Calculated properties

Compound  Space group  Method  Elastic modulus c24 [GPa]  Elastic modulus c25 [GPa]  Elastic modulus c26 [GPa]  Elastic modulus c34 [GPa]  Elastic modulus c35 [GPa]  Elastic modulus c36 [GPa]
C32H28MnO10  P-1  r²SCAN+rVV10  -12.8  8.4  -13.1  -18.6  12.2  -17.3